First-principles data

AgAlSiSe4 in I-4 by at 0 K, r²SCAN -> largest clamped electro-optic coefficient 3.89 pm/V, highest clamped EO figure of merit n³r 55.2 pm/V, clamped n³r/ε in the optimal direction (ε parallel to the applied field) 6.69 pm/V
WSrLiN3 in Cc, #9 by at 0 K, r²SCAN -> largest clamped electro-optic coefficient 4.28 pm/V, highest clamped EO figure of merit n³r 43.9 pm/V, clamped n³r/ε in the optimal direction (ε parallel to the applied field) 3.98 pm/V
Na2ZnTiSe4 in I-4 by at 0 K, r²SCAN+rVV10 -> largest clamped electro-optic coefficient 7.06 pm/V, maximum clamped electro-optic figure of merit n³r 87.1 pm/V, max. n³r^S/ε (ε parallel to the field) 9.41 pm/V
BaI2 in P-62m by at 0 K, r²SCAN+rVV10 -> largest clamped electro-optic coefficient 0.83 pm/V, highest clamped EO figure of merit n³r 7.1 pm/V, clamped n³r/ε in the optimal direction (ε parallel to the applied field) 0.70 pm/V
MgK2GeSe4 in I-42m, #121 by at 0 K, r²SCAN+rVV10 -> largest clamped electro-optic coefficient 3.80 pm/V, highest clamped EO figure of merit n³r 39.6 pm/V, clamped n³r/ε in the optimal direction (ε parallel to the applied field) 5.22 pm/V
LiPbF3 in R3c by at 0 K, r²SCAN -> largest clamped electro-optic coefficient 15.58 pm/V, maximum clamped electro-optic figure of merit n³r 89.4 pm/V, max. n³r^S/ε (ε parallel to the field) 2.90 pm/V
VSbO4 (vanadium antimonate) in Cc, #9 by at 0 K, r²SCAN -> largest clamped electro-optic coefficient 35.67 pm/V, highest clamped EO figure of merit n³r 674.9 pm/V, clamped n³r/ε in the optimal direction (ε parallel to the applied field) 14.73 pm/V
AuAg3Cs4I8 in Pm, #6 by at 0 K, r²SCAN+rVV10 -> largest clamped electro-optic coefficient 12.75 pm/V, maximum clamped electro-optic figure of merit n³r 100.2 pm/V, max. n³r^S/ε (ε parallel to the field) 10.74 pm/V
NaBiP2Se6 in P21 by at 0 K, r²SCAN+rVV10 -> largest clamped electro-optic coefficient 7.16 pm/V, maximum clamped electro-optic figure of merit n³r 163.6 pm/V, max. n³r^S/ε (ε parallel to the field) 6.09 pm/V
CdNaCsSe2 in I-4m2, #119 by at 0 K, r²SCAN+rVV10 -> largest clamped electro-optic coefficient 2.65 pm/V, highest clamped EO figure of merit n³r 29.1 pm/V, clamped n³r/ε in the optimal direction (ε parallel to the applied field) 3.64 pm/V
GaSrAsO in P6_3mc, #186 by at 0 K, r²SCAN -> largest clamped electro-optic coefficient 1.84 pm/V, maximum clamped electro-optic figure of merit n³r 23.5 pm/V, max. n³r^S/ε (ε parallel to the field) 2.04 pm/V
Rb2Se2O5 (rubidium pyroselenite) in P1, #1 by at 0 K, r²SCAN -> largest clamped electro-optic coefficient 3.47 pm/V, max. n³r^S/ε (ε parallel to the field) 2.20 pm/V, maximum clamped electro-optic figure of merit n³r 13.3 pm/V
ZnCdBa2S4 in Cm, #8 by at 0 K, r²SCAN+rVV10 -> largest clamped electro-optic coefficient 5.12 pm/V, maximum clamped electro-optic figure of merit n³r 61.8 pm/V, max. n³r^S/ε (ε parallel to the field) 3.64 pm/V
AlIn3Se6 in Pm, #6 by at 0 K, r²SCAN+rVV10 -> largest clamped electro-optic coefficient 8.75 pm/V, highest clamped EO figure of merit n³r 154.3 pm/V, clamped n³r/ε in the optimal direction (ε parallel to the applied field) 18.68 pm/V
SrSnGeSe4 in Ama2 by at 0 K, r²SCAN+rVV10 -> largest clamped electro-optic coefficient 26.03 pm/V, maximum clamped electro-optic figure of merit n³r 551.3 pm/V, max. n³r^S/ε (ε parallel to the field) 25.94 pm/V
LiKSeO3 in Cc, #9 by at 0 K, r²SCAN -> largest clamped electro-optic coefficient 4.83 pm/V, maximum clamped electro-optic figure of merit n³r 18.2 pm/V, max. n³r^S/ε (ε parallel to the field) 2.78 pm/V
Ag2KPS4 in I-42m, #121 by at 0 K, r²SCAN -> largest clamped electro-optic coefficient 4.94 pm/V, maximum clamped electro-optic figure of merit n³r 60.6 pm/V, max. n³r^S/ε (ε parallel to the field) 6.56 pm/V
Li2TiO3 (lithium metatitanate) in Imm2, #44 by at 0 K, r²SCAN -> largest clamped electro-optic coefficient 32.48 pm/V, highest clamped EO figure of merit n³r 363.0 pm/V, clamped n³r/ε in the optimal direction (ε parallel to the applied field) 11.43 pm/V
RbBe2(BO3)F2 in R32 by at 0 K, r²SCAN -> largest clamped electro-optic coefficient 0.48 pm/V, max. n³r^S/ε (ε parallel to the field) 0.33 pm/V, maximum clamped electro-optic figure of merit n³r 1.6 pm/V
CsIO3 in R3m by at 0 K, r²SCAN -> largest clamped electro-optic coefficient 4.66 pm/V, maximum clamped electro-optic figure of merit n³r 25.9 pm/V, max. n³r^S/ε (ε parallel to the field) 4.20 pm/V
VO2F·H2O in Cm, #8 by at 0 K, r²SCAN+rVV10 -> largest clamped electro-optic coefficient 17.67 pm/V, highest clamped EO figure of merit n³r 128.3 pm/V, clamped n³r/ε in the optimal direction (ε parallel to the applied field) 20.26 pm/V
K2NbO3(OH) in P1 by at 0 K, r²SCAN -> largest clamped electro-optic coefficient 30.28 pm/V, maximum clamped electro-optic figure of merit n³r 199.8 pm/V, max. n³r^S/ε (ε parallel to the field) 10.99 pm/V
InAlTe3 in Cc by at 0 K, r²SCAN -> largest clamped electro-optic coefficient 10.32 pm/V, highest clamped EO figure of merit n³r 249.7 pm/V, clamped n³r/ε in the optimal direction (ε parallel to the applied field) 20.46 pm/V
CaBaB8O14 in Pm, #6 by at 0 K, PBEsol -> largest clamped electro-optic coefficient 1.54 pm/V, highest clamped EO figure of merit n³r 9.2 pm/V, max. n³r^S/ε (ε parallel to the field) 0.85 pm/V